With r2SCAN+U, we obtain for V₃Ru₂CuO₁₂ (space group P1̄) (remark: the magnetic order is undecided) a total magnetic moment of 4.00 μB per formula unit.
Calculations on FeRhP6 (space group C2/m) with r2SCAN yield a total magnetic moment of 0.00 μB per formula unit.
With r2SCAN, we obtain for Pt₂BaGe₂ (space group I4/mmm) a total magnetic moment of 0.00 μB per formula unit.
With r2SCAN+rVV10, we obtain for Ag₈Te (space group P4/nmm) a total magnetic moment of 0.00 μB per formula unit.
Calculations on PuFeTlO₆ (space group C2/c) with r2SCAN+U yield a total magnetic moment of 0.00 μB per formula unit.
Calculations on calcium copper oxychloride (space group I4/mmm) with r2SCAN+U yield a total magnetic moment of 0.00 μB per formula unit.
Calculations on szomolnokite (FeSO₄·H₂O) with HSE06+D3 (remark: D3 may have made this false; in its own antiferromagnetic order) yield a total magnetic moment of 0.00 μB per formula unit.
Calculations on Hf2TaOs4In (space group P4/mmm) with LDA yield a total magnetic moment of 0.00 μB per formula unit.
Calculations on AlPbF₇ (space group Imma) with r2SCAN yield a total magnetic moment of 0.00 μB per formula unit.
With r2SCAN, we obtain for strontium aluminosilicate (space group P3̄) a total magnetic moment of 0.00 μB per formula unit.
Calculations on Co₂LaSb₂ (space group Fmmm) with PBEsol+SOC (remark: another spin order may be lower) yield a total magnetic moment of 1.71 μB per formula unit.
Calculations on Sn₄Hg₅PbLi₁₀Te₂₀ (space group I222) with r2SCAN+rVV10 yield a total magnetic moment of 0.00 μB per formula unit.
Calculations on CuLaSi (space group P6₃/mmc) with PBEsol yield a total magnetic moment of 0.00 μB per formula unit.
With r2SCAN, we obtain for NbVO₂Se₂ (space group Cmmm) a total magnetic moment of 0.00 μB per formula unit.
Calculations on ScZr2Co (space group Pnma) with r2SCAN yield a total magnetic moment of 0.00 μB per formula unit.
With r2SCAN, we obtain for orthorhombic yttrium tungstate (space group Pbcn) a total magnetic moment of 0.00 μB per formula unit.
Calculations on CrBeCs₂S₄ (space group Fddd) with r2SCAN+rVV10 yield a total magnetic moment of 0.00 μB per formula unit.
With r2SCAN, we obtain for NaTcO₅P (space group C2/c) a total magnetic moment of 0.00 μB per formula unit.
With HSE06, we obtain for U₂AsN₂ (space group P3̄m1) a total magnetic moment of 3.0 μB per formula unit.
With r2SCAN, we obtain for PtNi₈La₂Ca (space group R3̄m) a total magnetic moment of 1.95 μB per formula unit.
With r2SCAN+U, we obtain for manganese(II) fluoride (space group Pca2₁) a total magnetic moment of 0.00 μB per formula unit.
With r2SCAN+rVV10, we obtain for Mn₂CdO₈ (space group P3̄m1) a total magnetic moment of 0.00 μB per formula unit.
Calculations on HgAgTeI (space group Pmma) with r2SCAN+rVV10 yield a total magnetic moment of 0.00 μB per formula unit.
Calculations on AlPt₂Hf₂Sb (space group I4̄2d) with r2SCAN yield a total magnetic moment of 0.00 μB per formula unit.